Cs2Zn3GeAs4 (space group C222) was studied in GGA-PBEsol, where its unit cell volume (20 atoms) equals 504.5 Å³ and its volume per atom equals 25.23 Å³.
Al6PSb5 (space group P3m1) was studied in PET-MAD-S 1.6 (machine-learned potential), where its unit cell volume (Z = 1) equals 335.4 Å³ and its volume per atom equals 27.95 Å³.
Within r2SCAN meta-GGA, Ho2ScTaO7 (space group Imma) is found to have a unit cell volume (Z = 4) of 547.4 Å³.
Within SOGGA, AsIRa2 (space group R-3m) is found to have a unit cell volume (hexagonal axes, Z = 3) of 521.1 Å³.
Within r2SCAN meta-GGA, ScTaO4 (space group P-1) is found to have a unit cell volume (12 atoms) of 130.9 Å³.
Within r2SCAN meta-GGA, Li2O6Ti3 (space group Fddd) is found to have a unit cell volume of 830.7 Å³, a number of formula units Z of 8 and a volume per atom of 9.440 Å³.
AgCu2Ni (space group P4/mmm) was studied in r2SCAN meta-GGA, where its unit cell volume (Z = 1) equals 50.38 Å³ and its volume per atom equals 12.60 Å³.
HfTi2Mn9 (space group C2/m) was studied in r2SCAN meta-GGA, where its unit cell volume equals 349.2 Å³ and its number of formula units Z equals 2.
Within r²SCAN+rVV10, Nb8Ni3Ru (space group C2/m) is found to have a unit cell volume of 374.9 Å³, a number of formula units Z of 2 and a volume per atom of 15.62 Å³.
Cd5HgS4Se2 (space group P3m1) was studied in r2SCAN meta-GGA, where its unit cell volume (Z = 1) equals 321.1 Å³ and its volume per atom equals 26.76 Å³.
Within r²SCAN+SOC, Rh2Ru (space group I4/mmm) is found to have a unit cell volume (6 atoms) of 81.94 Å³.
Within PET-OMat-S (machine-learned potential), In2ClBr (space group Amm2) is found to have a unit cell volume of 262.2 Å³ and a number of formula units Z of 2.